Mg2Cu3In3 (P63/mcm); DFT-r2SCAN; electronic DOS at the Fermi energy 0.28 per eV per atom
LiTiF5 (C2/c), F self-interstitial (F_i), in the growth environment that most promotes this defect; r2SCAN with HSE06 band edges; defect formation energy at the valence band maximum (q = +1) -0.04 eV; defect formation energy at the valence band maximum (q = 0) 1.74 eV; defect formation energy at the valence band maximum (q = -1) 3.77 eV
Li2Tl2IrO6 (C2/m); DFT-r2SCAN; formation enthalpy -1.16 eV per atom
V6FeGa (Pm-3); DFT-r2SCAN; ε1 at 633 nm -9.5; imaginary part of the dielectric function at 633 nm 30
Nb2RuAl3 (R-3m); N12; volume 15.2 Å^3/atom
a-Al0.8Hf0.2O0.64N0.64; r2SCAN+rVV10 (remark: a learned potential made the glass); ε∞ 4.09; static dielectric constant 13.1
Sc3Zr (P-6m2); DFT-r2SCAN; volume-normalised absorption cross-section of a small spherical particle in water over 400–700 nm 16 μm²/μm³; volume-normalised absorption cross-section of a small spherical particle in water over 700–1350 nm 5.0 μm²/μm³
BaAu2O4(101) [I41/a]/MgAl2Se4(0001) [R-3m] junction; r2SCAN+rVV10; separation work 0.61 J m⁻²; shortest interfacial contact distance 1.78 Å; interface dipole (ID) -0.32 eV
Ta2Fe (P-3m1); DFT-r2SCAN; volume 15.7 Å^3/atom
Co4NiRhIr2 (P4/mmm); DFT-r2SCAN; incompressibility 232 GPa
antiperovskite tetracobalt nitride, [111] axis strained uniaxially by +2%; PBEsol+DMFT; largest long-lived d-shell local moment in the paramagnetic state 1.724 μB; instantaneous d-shell moment (maximum over sites) 1.921 μB
V2RhIr (Amm2); DFT-r2SCAN; unscreened Drude ħω_p 3.41 eV; minimum unscreened plasma energy over polarizations 2.87 eV; lowest bulk plasmon energy 11.01 eV; fraction of incident sunlight absorbed by an opaque specimen 38 %; visible transmittance T_vis at a film thickness of 10 nm 9 %; width of the photon-energy range with hyperbolic dispersion 0.00 eV